Simulation summary

We ran PBEsol on Y₂NiRh in Pmmn (2 + 2 superlattice) and found that its θD^el is 260.8 K.